Simulation summary

- CaYIr4 (#216): DFT-r2SCAN energy above the hull (EAH) 0.0 meV/atom, cohesive energy per atom 6.50 eV/atom, Fermi-level density of states 0.89 per eV per atom, bare Sommerfeld coefficient 12.60 mJ/(mol K²), density 13.96 g/cm3, SOC-corrected formation energy -0.720 eV/atom
- Y6BeBr10 (#2): r2SCAN+rVV10 energy above the hull (EAH) 11 meV/atom, cohesive energy per atom 4.36 eV/atom, Fermi-level density of states 0.42 per eV per atom, bare Sommerfeld coefficient 17.0 mJ/(mol K²), density 4.44 g/cm3
- Ba2C2At (C2/c): r2SCAN+rVV10 energy above the hull (EAH) 0.0 meV/atom, Fermi-level density of states 0.54 per eV per atom, bare Sommerfeld coefficient 6.30 mJ/(mol K²), density 5.48 g/cm3, SOC-corrected formation energy -0.656 eV/atom
- orthorhombic PdSe2: r2SCAN+rVV10 energy above the hull (EAH) 9 meV/atom, cohesive energy per atom 3.60 eV/atom, Fermi-level density of states 0.04 per eV per atom, bare Sommerfeld coefficient 0.30 mJ/(mol K²), density 6.69 g/cm3; vs experimental value: density 6.77 g/cm³ (distorted pyrite-type orthorhombic)
- Ca2Mg2Ni15 (#166): DFT-r2SCAN energy above the hull (EAH) 33 meV/atom, cohesive energy per atom 4.14 eV/atom, Fermi-level density of states 0.95 per eV per atom, bare Sommerfeld coefficient 42.4 mJ/(mol K²), density 6.85 g/cm3
- FeIr2Ge4 (#12): DFT-r2SCAN energy above the hull (EAH) 110 meV/atom, cohesive energy per atom 5.05 eV/atom, Fermi-level density of states 0.31 per eV per atom, bare Sommerfeld coefficient 5.04 mJ/(mol K²), density 10.22 g/cm3, SOC-corrected formation energy -0.124 eV/atom
- Ba6PtAu2In (R3): DFT-r2SCAN energy above the hull (EAH) 74 meV/atom, cohesive energy per atom 3.30 eV/atom, Fermi-level density of states 0.73 per eV per atom, bare Sommerfeld coefficient 17.2 mJ/(mol K²), density 5.63 g/cm3, SOC-corrected formation energy -0.571 eV/atom
- V12MnSn3 (#47): DFT-r2SCAN energy above the hull (EAH) 53 meV/atom, cohesive energy per atom 4.40 eV/atom, Fermi-level density of states 0.84 per eV per atom, bare Sommerfeld coefficient 31.5 mJ/(mol K²), density 7.28 g/cm3, SOC-corrected formation energy -0.086 eV/atom